Computed values

1. (11-20) trigonal V2PdAgS4 surface (P-3m1), 6.2-Å-thick slab: r2SCAN meta-GGA density of electronic states g(E) within roughly 0.2 eV on either side of the Fermi level 0.393 states/eV per atom
2. BaPdInSn2, thin film exposing the (100) face, roughly 10 angstroms thick, using the ordered phase's crystallographic axes, outermost indium atoms replaced by aluminum: DFT (PBEsol) density of electronic states g(E) within roughly 0.2 eV on either side of the Fermi level 0.598 states/eV per atom
3. In2Al2NAs3 (P3m1): HSE06 hybrid DFT density of electronic states g(E) within roughly 0.2 eV on either side of the Fermi level 0.041 states/eV per atom
4. monoclinic InHgBi2P2 (Pm): HSE06 hybrid DFT density of electronic states g(E) within roughly 0.2 eV on either side of the Fermi level 0.332 states/eV per atom, G_Hill 14.58 GPa, Young's modulus E in the Hill approximation 38.75 GPa, Voigt-Reuss-Hill Poisson ratio ν_VRH 0.329, longitudinal sound speed in the polycrystalline material 2.581 km s⁻¹, transverse acoustic velocity vT in polycrystalline form 1.304 km s⁻¹
5. tetragonal Sc2PdCu2 (I4/mmm): r2SCAN+SOC density of electronic states g(E) within roughly 0.2 eV on either side of the Fermi level 0.426 states/eV per atom
6. monoclinic ordered Hf0.5Zr0.5S1.5Te0.5 (Cm): vdW-DF-C09 density of electronic states g(E) within roughly 0.2 eV on either side of the Fermi level 0.099 states/eV per atom
7. (1 1 0) cubic Ba2As surface (Fm-3m), 13.6-Å-thick slab: HSE06 hybrid DFT density of electronic states g(E) within roughly 0.2 eV on either side of the Fermi level 0.588 states/eV per atom
8. tetragonal TaNbSn (I4mm): SOGGA density of electronic states g(E) within roughly 0.2 eV on either side of the Fermi level 0.480 states/eV per atom, average electron speed at the Fermi level 4.658 10⁵ m/s
9. tetragonal LaNiZn (P4/nmm): vdW-DF3-opt2 density of electronic states g(E) within roughly 0.2 eV on either side of the Fermi level 0.720 states/eV per atom
10. tetragonal Nb5CoZn4 (P4/mmm): DFT-LDA density of electronic states g(E) within roughly 0.2 eV on either side of the Fermi level 0.671 states/eV per atom, largest single-site spin moment (m_max) 0.000 μ_B
11. Ti2S (P63/mmc), on the lattice of Hf2S: r2SCAN-L density of electronic states g(E) within roughly 0.2 eV on either side of the Fermi level 1.031 states/eV per atom
12. cubic Cu2Sb (Fm-3m): DFT (PBEsol) density of electronic states g(E) within roughly 0.2 eV on either side of the Fermi level 0.360 states/eV per atom, average electron speed at the Fermi level 9.364 10⁵ m/s
13. MgZr2N3 (Pnma), (001) surface, 14.3 Å film: DFT (PBEsol) density of electronic states g(E) within roughly 0.2 eV on either side of the Fermi level 0.209 states/eV per atom
14. rhombohedral YCuO3 (R-3c): DFT-LDA density of electronic states g(E) within roughly 0.2 eV on either side of the Fermi level 0.250 states/eV per atom
15. trigonal Fe2Mn (P-3m1): HISS density of electronic states g(E) within roughly 0.2 eV on either side of the Fermi level 0.376 states/eV per atom, spin polarization ratio near the Fermi energy -56.99 %, largest single-site spin moment (m_max) 3.714 μ_B
16. ZnPd3 (I4/mmm): OFR2 density of electronic states g(E) within roughly 0.2 eV on either side of the Fermi level 0.837 states/eV per atom, average electron speed at the Fermi level 2.754 10⁵ m/s
17. hexagonal HfWCS (P-6m2): r2SCAN meta-GGA density of electronic states g(E) within roughly 0.2 eV on either side of the Fermi level 0.406 states/eV per atom
18. orthorhombic Ge2SnC2 (Imm2): MS-PBEl density of electronic states g(E) within roughly 0.2 eV on either side of the Fermi level 0.187 states/eV per atom
19. rhombohedral Fe3Cu4 (R3), biaxial ε∥ = +3%, (10-10) plane: DFT (PBEsol) density of electronic states g(E) within roughly 0.2 eV on either side of the Fermi level 0.842 states/eV per atom, spin polarization ratio near the Fermi energy -54.85 %, largest single-site spin moment (m_max) 2.433 μ_B, average in-plane stress (tensile positive) 8.036 GPa
20. cubic ordered W0.5Mo0.5 (Fd-3m): DFT (PBEsol) density of electronic states g(E) within roughly 0.2 eV on either side of the Fermi level 0.551 states/eV per atom, G_Hill 142.3 GPa, Young's modulus E in the Hill approximation 369.0 GPa, second-order elastic constant C11 524.8 GPa, second-order elastic constant C12 191.1 GPa, second-order elastic constant C44 127.9 GPa
21. tetragonal Ta2WGe2 (P4/mbm): r2SCAN meta-GGA density of electronic states g(E) within roughly 0.2 eV on either side of the Fermi level 0.489 states/eV per atom
22. orthorhombic Cr2Co3Ir3 (Fmmm), +1.5% axial strain in the [100] direction: r2SCAN meta-GGA (remark: doubtful) density of electronic states g(E) within roughly 0.2 eV on either side of the Fermi level 0.746 states/eV per atom, spin polarization ratio near the Fermi energy -47.09 %, largest single-site spin moment (m_max) 2.732 μ_B
23. W2AlPt (Pmmm): LAK density of electronic states g(E) within roughly 0.2 eV on either side of the Fermi level 0.439 states/eV per atom, average electron speed at the Fermi level 3.731 10⁵ m/s
24. orthorhombic Ir2RhCu (Pmm2): DFT (PBEsol) density of electronic states g(E) within roughly 0.2 eV on either side of the Fermi level 1.026 states/eV per atom, average electron speed at the Fermi level 3.448 10⁵ m/s, G_Hill 144.2 GPa, Young's modulus E in the Hill approximation 373.2 GPa, polarization-averaged intraband plasma energy 5.821 eV, ρ × λ (directional average) 6.797 10⁻¹⁶ Ω m²